Calculated properties

Compound  Symmetry  Method  Conduction band edge spin splitting (HSE06+G0W0 with SOC) [eV]  HSE06+G0W0 band gap with spin-orbit coupling [eV]  Offset of the lowest unoccupied d level above the conduction band edge from HSE06-based G₀W₀ including spin-orbit coupling [eV]
Ti8O13  R-3  spin-polarised G₀W₀@HSE06 (with PBEsol+U's spin-orbit coupling added)  0.00  2.02  0.00